Simulation summary

| crystal | symmetry | case | method | remark | result |
|---|---|---|---|---|---|
| Mn4FeO8 | C2/m | - | HSE06 | - | calculated E_g (direct) 1.93 eV |
| Pnma MgB4(101) on Cmce Ba5Sb4(001) | - | - | r2SCAN+rVV10 with HSE06 band edges | - | band offset VBM(MgB4) − VBM(Ba5Sb4) 0.54 eV; band offset CBM(MgB4) − CBM(Ba5Sb4) 0.50 eV |
| CaAg7Ga5 | Imm2, #44 | - | r2SCAN | - | unscreened Drude plasma frequency ħω_p 4.86 eV; lowest of the three principal unscreened plasma energies 3.70 eV; lowest plasmon energy 10.70 eV; plasmonic FOM (−Re ε/Im ε) at 633 nm 0.84; solar absorptivity of the opaque material 25 %; daylight transmittance of a 10 nm film 21 % |
| Sc3MnFe8 | R3m, #160 | - | HSE06 | - | calculated electronic band gap 0.00 eV |
| InGa2AsSb2 | P3m1, #156 | (10-10) in-plane biaxial strain of -3% | PBEsol | without LO-TO splitting | ω_max(Γ) 227 1/cm |
| Mg15Sn | P-6m2, #187 | - | r2SCAN | - | ε″ (interband, 0.5 eV) 165; ε″ (interband, 0.75 eV) 109; ε″ (interband, 1 eV) 76; ε″ (interband, 1.25 eV) 45; ε″ (interband, 1.5 eV) 28; ε″ (interband, 2 eV) 12 |
| HfZrMoRh | P4mm | - | HSE06 | - | electronic density of states near the Fermi level (within about 0.2 eV) 0.618 states/eV per atom; average Fermi velocity 4.292 10⁵ m/s; modulus of rigidity (Hill average) 50.14 GPa; E_Hill 137.4 GPa; elastic modulus C11 230.4 GPa; elastic modulus C12 194.9 GPa |
| ScMg2Au | F-43m | - | r2SCAN | - | reflectance at 450 nm 38 %; reflectance at 550 nm 42 %; reflectance at 633 nm 49 %; reflectance at 650 nm 50 % |
| hexaborane(10) | Cmc2_1, #36 | - | r2SCAN+rVV10 | - | average QTAIM atomic volume of B 6.3 Å3; average QTAIM atomic volume of H 10.1 Å3 |
| AgAu2Zn4 | P2_1/m, #11 | - | r2SCAN | - | ρλ along the worst axis 17.5 ×10⁻¹⁶ Ω m² |
| tetragonal silver cadmium iodide | I-42m, #121 | - | B3LYP+SOC | - | min. optical phonon freq. at Γ (imag. as negative) 29.13 1/cm |
| InAsO4 | I41/amd | - | PET-OMAD-S (machine-learned potential) | without LO-TO splitting | ω_max(Γ) 851 1/cm |